DFT results

CaHgI₄ (P2/m) by HSE06 hybrid DFT → theoretical layer band gap 2.23 eV
GdSI (Pmmn) by HSE06 hybrid DFT → theoretical layer band gap 3.78 eV
ZrBr<sub>2</sub> (R3m) by HSE06 hybrid DFT → theoretical layer band gap 1.35 eV
LiSnI<sub>4</sub> (C2/m) by r2SCAN+rVV10 → theoretical layer band gap 0.00 eV